* Mg3WN4 in Pmn2_1, electrons: r2SCAN+SOC absolute Seebeck coefficient S(T = 900 K) at doping level N = 1e+18 cm⁻³ -842 μV/K, absolute Seebeck coefficient S(T = 900 K) at doping level N = 1e+19 cm⁻³ -644 μV/K, absolute Seebeck coefficient S(T = 900 K) at doping level N = 1e+20 cm⁻³ -445 μV/K, absolute Seebeck coefficient S(T = 900 K) at doping level N = 1e+21 cm⁻³ -246 μV/K
* La3AgGeS7 in P6_3, electrons: r2SCAN+SOC absolute Seebeck coefficient S(T = 900 K) at doping level N = 1e+18 cm⁻³ -694 μV/K, absolute Seebeck coefficient S(T = 900 K) at doping level N = 1e+19 cm⁻³ -496 μV/K, absolute Seebeck coefficient S(T = 900 K) at doping level N = 1e+20 cm⁻³ -299 μV/K, absolute Seebeck coefficient S(T = 900 K) at doping level N = 1e+21 cm⁻³ -111 μV/K
* Sb2SiTe4 in R-3m, holes: r2SCAN+SOC (remark: The undoped crystal's own electrons and holes change the coefficient by 10 μV/K or more up to 10¹⁸ per cm³ at 300 K, up to 10¹⁹ at 600 K and up to 10²⁰ at 900 K, and the second set's often at heavier doping and lower temperature too. Those values hang on the gap, and on giving electrons and holes the same relaxation time. r2SCAN usually makes a gap too narrow. HSE06 gives these bands a gap of 0.13 eV) absolute Seebeck coefficient S(T = 900 K) at doping level N = 1e+20 cm⁻³ 172 μV/K
* AgAl3As2Te2 in P-4m2, holes: r2SCAN+SOC (remark: The undoped crystal's own electrons and holes change the coefficient by 10 μV/K or more up to 10¹⁸ per cm³ at 900 K, and the second set's often at heavier doping and lower temperature too. Those values hang on the gap, and on giving electrons and holes the same relaxation time. r2SCAN usually makes a gap too narrow. HSE06 gives these bands a gap of 1.46 eV) absolute Seebeck coefficient S(T = 900 K) at doping level N = 1e+18 cm⁻³ 685 μV/K, absolute Seebeck coefficient S(T = 900 K) at doping level N = 1e+19 cm⁻³ 542 μV/K, absolute Seebeck coefficient S(T = 900 K) at doping level N = 1e+20 cm⁻³ 343 μV/K, absolute Seebeck coefficient S(T = 900 K) at doping level N = 1e+21 cm⁻³ 141 μV/K
* Al4GeO8 in C2/m, holes: HSE06+SOC (remark: The holes are so heavy that they may hop rather than move in bands, which the calculation assumes) absolute Seebeck coefficient S(T = 900 K) at doping level N = 1e+18 cm⁻³ 802 μV/K, absolute Seebeck coefficient S(T = 900 K) at doping level N = 1e+19 cm⁻³ 603 μV/K, absolute Seebeck coefficient S(T = 900 K) at doping level N = 1e+20 cm⁻³ 405 μV/K, absolute Seebeck coefficient S(T = 900 K) at doping level N = 1e+21 cm⁻³ 208 μV/K
* PrOBr in P4/nmm, electrons: r2SCAN+SOC absolute Seebeck coefficient S(T = 900 K) at doping level N = 1e+18 cm⁻³ -809 μV/K, absolute Seebeck coefficient S(T = 900 K) at doping level N = 1e+19 cm⁻³ -611 μV/K, absolute Seebeck coefficient S(T = 900 K) at doping level N = 1e+20 cm⁻³ -413 μV/K, absolute Seebeck coefficient S(T = 900 K) at doping level N = 1e+21 cm⁻³ -220 μV/K
* Lu2ZrO5 in Cmcm, electrons: HSE06+SOC absolute Seebeck coefficient S(T = 900 K) at doping level N = 1e+18 cm⁻³ -556 μV/K, absolute Seebeck coefficient S(T = 900 K) at doping level N = 1e+19 cm⁻³ -359 μV/K, absolute Seebeck coefficient S(T = 900 K) at doping level N = 1e+20 cm⁻³ -181 μV/K, absolute Seebeck coefficient S(T = 900 K) at doping level N = 1e+21 cm⁻³ -94 μV/K
* Cs3CdBr5 in I4/mcm, holes: HSE06+SOC (remark: The holes are so heavy that they may hop rather than move in bands, which the calculation assumes) absolute Seebeck coefficient S(T = 900 K) at doping level N = 1e+18 cm⁻³ 779 μV/K, absolute Seebeck coefficient S(T = 900 K) at doping level N = 1e+19 cm⁻³ 580 μV/K, absolute Seebeck coefficient S(T = 900 K) at doping level N = 1e+20 cm⁻³ 381 μV/K, absolute Seebeck coefficient S(T = 900 K) at doping level N = 1e+21 cm⁻³ 176 μV/K
* La2Zn6Ge3 in P-62m, holes: HSE06+SOC absolute Seebeck coefficient S(T = 900 K) at doping level N = 1e+18 cm⁻³ -35 μV/K, absolute Seebeck coefficient S(T = 900 K) at doping level N = 1e+19 cm⁻³ -34 μV/K, absolute Seebeck coefficient S(T = 900 K) at doping level N = 1e+20 cm⁻³ -25 μV/K, absolute Seebeck coefficient S(T = 900 K) at doping level N = 1e+21 cm⁻³ 66 μV/K
* Ba2CaMoO6 in Fm-3m, electrons: r2SCAN+SOC absolute Seebeck coefficient S(T = 900 K) at doping level N = 1e+18 cm⁻³ -743 μV/K, absolute Seebeck coefficient S(T = 900 K) at doping level N = 1e+19 cm⁻³ -545 μV/K, absolute Seebeck coefficient S(T = 900 K) at doping level N = 1e+20 cm⁻³ -348 μV/K, absolute Seebeck coefficient S(T = 900 K) at doping level N = 1e+21 cm⁻³ -162 μV/K
* Sc3O3(PO4) in R3m, electrons: r2SCAN+SOC absolute Seebeck coefficient S(T = 900 K) at doping level N = 1e+18 cm⁻³ -817 μV/K, absolute Seebeck coefficient S(T = 900 K) at doping level N = 1e+19 cm⁻³ -619 μV/K, absolute Seebeck coefficient S(T = 900 K) at doping level N = 1e+20 cm⁻³ -420 μV/K, absolute Seebeck coefficient S(T = 900 K) at doping level N = 1e+21 cm⁻³ -218 μV/K
* CaZrTeO6 in P-31c, holes: HSE06+SOC (remark: The holes are so heavy that they may hop rather than move in bands, which the calculation assumes) absolute Seebeck coefficient S(T = 900 K) at doping level N = 1e+18 cm⁻³ 883 μV/K, absolute Seebeck coefficient S(T = 900 K) at doping level N = 1e+19 cm⁻³ 684 μV/K, absolute Seebeck coefficient S(T = 900 K) at doping level N = 1e+20 cm⁻³ 486 μV/K, absolute Seebeck coefficient S(T = 900 K) at doping level N = 1e+21 cm⁻³ 286 μV/K